Calculated properties

a-W₂₅O₇₅, Ce atom occupying a W site, mean over sites
functional: HSE
remark: this method missed its lab check; a learned potential made the glass
vertical level above valence band (charge 0 to -1): 3.61 eV
vertical level below conduction band (charge 0 to -1): 0.21 eV
vertical level above valence band (charge -3 to -2): 1.66 eV
vertical level below conduction band (charge -3 to -2): 2.15 eV

a-Ti₃₃.₃₃O₆₆.₆₇, interstitial N atom, mean over sites
functional: HSE
remark: this method missed its lab check; a learned potential made the glass
vertical level above valence band (charge -1 to 0): 1.34 eV
vertical level below conduction band (charge -1 to 0): 2.90 eV
vertical level above valence band (charge -2 to -1): 1.17 eV
vertical level below conduction band (charge -2 to -1): 3.09 eV
vertical level above valence band (charge -2 to -3): 3.49 eV
vertical level below conduction band (charge -2 to -3): 0.75 eV

a-Al₂₅Hf₁₂.₅O₆₂.₅, Ir atom occupying an Al site, mean over sites
functional: HSE
remark: this method missed its lab check; a learned potential made the glass
vertical level above valence band (charge +2 to +1): 2.64 eV
vertical level below conduction band (charge +2 to +1): 3.09 eV
vertical level above valence band (charge +1 to +2): 0.20 eV
vertical level below conduction band (charge +1 to +2): 5.53 eV
vertical level above valence band (charge +1 to 0): 3.32 eV
vertical level below conduction band (charge +1 to 0): 2.41 eV

a-Si₄₂.₈₆N₅₇.₁₄, Yb atom occupying a Si site, mean over sites
functional: HSE
remark: this method missed its lab check in oxides; a learned potential made the glass; often inside a band
vertical level above valence band (charge -1 to -2): 4.53 eV
vertical level below conduction band (charge -1 to -2): -0.32 eV